DFT results

4H-SiC [P63mc] was studied in PBEsol+D3(BJ), where its conventional cell volume equals 81.84 Å³ and its number of atoms in the cell equals 8.